First-principles data

DFT (r2SCAN) predicts that Ba2LaNbO6 [I4/m] (+1.6% strain applied along the [100] axis) has a lowest optical phonon at the zone centre (negative if imaginary) of -64.44 cm⁻¹.

DFT (r2SCAN) predicts that ordered Cd0.25Hg0.25Zn0.5Se [Cm] has a lowest optical phonon at the zone centre (negative if imaginary) of 23.49 cm⁻¹.

DFT-PBEsol predicts that Zr5Ru [Cmmm] (fixed Nb5Ru cell) has a lowest optical phonon at the zone centre (negative if imaginary) of 79.71 cm⁻¹.

r²SCAN+D3(BJ) gives AsFCl2 [Cm] (remark: doubtful: it relaxed to a cell whose proportions differ from the given one's by over 8%) a lowest optical phonon at the zone centre (negative if imaginary) of 58.17 cm⁻¹.

DFT (r2SCAN) gives HgGa4Sb4Te [R3m] (under uniaxial strain of +2% in the [11-20] direction, other dimensions fixed) (remark: doubtful: differences from other cells or methods may come from unequal k-meshes, smearings or other settings) a lowest optical phonon at the zone centre (negative if imaginary) of 21.39 cm⁻¹.

DFT-PBEsol gives ScB2YN4 [Pmm2] a lowest optical phonon at the zone centre (negative if imaginary) of -228.9 cm⁻¹.

DFT-PBEsol gives ScInO [R-3m] a lowest optical phonon at the zone centre (negative if imaginary) of 45.94 cm⁻¹.

DFT-PBEsol gives Pb2AlTaO6 [Fm-3m] ((001) biaxial strain, ε = -1%) a lowest optical phonon at the zone centre (negative if imaginary) of -52.51 cm⁻¹.

SevenNet-l3i5 (machine-learned potential) predicts that RuGaGe [F-43m] has a lowest optical phonon at the zone centre (negative if imaginary) of 113.7 cm⁻¹.

r²SCAN+rVV10 predicts that HgCl2 [P3m1] has a lowest optical phonon at the zone centre (negative if imaginary) of 16.07 cm⁻¹.

DFT (r2SCAN) gives Au2ZnGeS4 [I-42m] (fixed Ag2ZnGeS4 cell) a lowest optical phonon at the zone centre (negative if imaginary) of -62.93 cm⁻¹.

PET-OMAD-S+D3(BJ) (machine-learned potential) gives α-AgGaO2 (+4.5% [11-20]/[0001] shear strain) a lowest optical phonon at the zone centre (negative if imaginary) of 73.95 cm⁻¹.